DFT results

Within r²SCAN, CaSeO3 in Pnma is found to have a net spin moment of 0.00 Bohr magnetons per atom.
Within DFT-LDA, Cu<sub>2</sub>Y<sub>3</sub> in Cmmm is found to have a D(E) averaged from about 0.2 eV below to about 0.2 eV above E<sub>F</sub> of 1.063 states/eV per atom.